Simulation summary

1. Ca2Zn4AlGe3 (P-4m2): DFT (r2SCAN) real permittivity ε′ at 633 nm 13, imaginary part of the relative permittivity at 633 nm 22
2. AlHf2Si (P21/m): DFT (r2SCAN) real permittivity ε′ at 633 nm 5.4, imaginary part of the relative permittivity at 633 nm 19